Simulation summary

* lanthanum rhodium selenide La2RhSe in P4/mmm: MACE-MPA-0 (machine-learned potential) volume of the conventional unit cell 109.9 Å³, number of formula units Z 1
* AuCu3-type LuPt3: MS2 unit cell volume (Z = 1) 64.96 Å³, volume per atom 16.24 Å³
* cubic double perovskite Ba2ZnWO6: PBE+U unit cell volume 552.0 Å³, number of atoms in the cell 40, volume per atom 13.80 Å³
* intermetallic BaPt2Zn3 in Cmcm: DFT-r2SCAN unit cell volume 480.7 Å³, number of atoms in the cell 24, volume per atom 20.03 Å³
* sodium indium gallium selenide Na2InGaSe4 in Amm2: DFT-HSE06 unit cell volume (16 atoms) 459.3 Å³
* cesium lithium titanium oxide Cs2Li2TiO4 in P-1: DFT-r2SCAN unit cell volume (18 atoms) 307.1 Å³
* Rb3KSr3Bi(CO3)4SF3 in Pmm2: rev-vdW-DF2 unit cell volume (Z = 1) 481.6 Å³, volume per atom 17.20 Å³
* ε-FeSi-type NiSi: AM05 unit-cell volume 88.68 Å³, number of formula units Z 4
* barium yttrium indium silicide BaY3InSi2 in Pnma: DFT-r2SCAN unit cell volume 1552 Å³, number of atoms in the cell 56
* scandium iron phosphide ScFeP in P-62m: DFT-r2SCAN unit-cell volume 127.3 Å³, number of formula units Z 3
* intermetallic LaPt5 in P6/mmm: DFT-PBEsol unit cell volume (6 atoms) 109.3 Å³
* intermetallic LaGdCd6 in P-6m2: DFT-PBEsol unit-cell volume 191.1 Å³, number of formula units Z 1
* Zr2Zn3Ga in Fmmm: DFT-PBEsol volume of the unit cell (48 atoms) 801.6 Å³, volume per atom 16.70 Å³
* intermetallic Pt7Ag in Fm-3m: r2SCAN+SOC unit cell volume 493.9 Å³, number of formula units Z 4
* Ba3C6NF2 in R3m: DFT-r2SCAN cell volume (hexagonal axes, 36 atoms) 587.2 Å³
* Te2As2S in R-3m: BEEF-vdW unit cell volume (hexagonal axes) 408.7 Å³, number of atoms in the cell 15, volume per atom 27.24 Å³